Simulation summary

According to DFT-LDA, trigonal CuLaMgP2 (P3m1) has a softest optical mode frequency at q = 0 (negative if unstable) of 104.2 cm-1.